Computed values

* Ba₃Si₂B₆O₁₆ (P1̄): r2SCAN meta-GGA electron density of states mass 0.62 m_e, effective density of conduction states at 300 K 1.2e+19 per cm³, distance to the next conduction band 0.32 eV, hole mass 12 m_e, hole density of states mass 10 m_e, effective density of valence states at 300 K 8.5e+20 per cm³
* TaZr2W3C3 (P3m1): DFT (PBEsol) lowest optical phonon at the zone centre (negative if imaginary) 38.90 cm⁻¹, resistivity from phonons at 300 K (in the basal plane) 30.59 μΩ cm, resistivity from phonons at 300 K (along c) 49.88 μΩ cm, electron-phonon coupling constant λ 0.428, electrons' mean free path at 300 K 5.868 nm
* CsKLi2ZrSe4 (P2): HSE06 hybrid DFT volume 31.4 Å³/atom
* Sr₃Te₂S (P3̄m1), valence-band holes: r2SCAN + SOC Seebeck coefficient at 600 K (doping 1e+18 per cm³) 513 μV/K, Seebeck coefficient at 600 K (doping 1e+19 per cm³) 318 μV/K, Seebeck coefficient at 600 K (doping 1e+20 per cm³) 148 μV/K, Seebeck coefficient at 600 K (doping 1e+21 per cm³) 55 μV/K
* cuprite (Cu₂O), Mg(Cu)-N(O) complex: HSE06 hybrid DFT (remark: Mg_Cu–N_O(+1) has rearranged away from the named sites) binding energy (positive if they attract) (Fermi level at the valence band's top) 0.49 eV
* ThMgSn (I4/mmm): r2SCAN meta-GGA formation energy -0.53 eV/atom
* ScFe₄Ga₈ (I4/mmm): r2SCAN meta-GGA field gradient Vzz (Sc) 2.40 ×10²¹ V/m², field gradient's asymmetry (Sc) 0.00, quadrupole coupling size (Sc) 12.7 MHz, highest NQR line (Sc) 2.73 MHz, field gradient Vzz (Fe) -1.69 ×10²¹ V/m², field gradient's asymmetry (Fe) 0.61
* Ca₃(BH₄)₃(BO₃) (Cmc2₁): r2SCAN meta-GGA mean phonon frequency (Ca) 183 cm-1, mean phonon frequency (H) 1319 cm-1, mean phonon frequency (B) 661 cm-1, mean phonon frequency (O) 475 cm-1
* ZrCl (R3̄m): r2SCAN+rVV10 mean Bader basin volume (Zr) 19.8 Å³, mean Bader basin volume (Cl) 25.3 Å³
* LaMgSn₂ (I4̄2m): HSE06 + SOC undoped conductivity over relaxation time (300 K) 67 ×10¹⁸ per Ω m s, undoped conductivity over relaxation time (600 K) 69 ×10¹⁸ per Ω m s, undoped conductivity over relaxation time (900 K) 72 ×10¹⁸ per Ω m s
* Li₂BaSiSe₄ (I4̄2m): HSE06 hybrid DFT volume 25.1 Å³/atom
* Cu2AuAl (I4/mmm): r2SCAN meta-GGA resistivity times mean free path along worst axis 12.0 ×10⁻¹⁶ Ω m²
* Y2RuMg (P4/mmm): HSE06 hybrid DFT theoretical band gap 0.00 eV
* AlBO₃ (C2/c): r2SCAN meta-GGA shear modulus 191 GPa, Young's modulus 461 GPa
* SrPb4S5 (Immm): r2SCAN+rVV10 electron density of states mass 1.3 m_e, effective density of conduction states at 300 K 3.8e+19 per cm³, distance to the next conduction band 0.16 eV, hole mass 0.26 m_e, hole density of states mass 0.41 m_e, effective density of valence states at 300 K 6.6e+18 per cm³
* Cu₂In₂Sn (C2/c): r2SCAN meta-GGA bulk modulus 70 GPa